Computed values

Formula & Symmetry & Case & Method & Result \\
\hline
pyrochlore Pt$_{2}$Lu$_{2}$O$_{7}$ & - & under biaxial strain of -3.6% in the (111) plane & DFT (PBEsol) & theoretical band gap 1.42 eV \\
trigonal Sn$_{3}$TiS$_{3}$Se$_{5}$ & P3m1 & +0.8% [1$\bar{1}$00] uniaxial strain & PET-MAD-S 1.6+D3(BJ) (machine-learned potential) & lowest optical phonon at the zone centre (negative if imaginary) 15.94 cm⁻¹ \\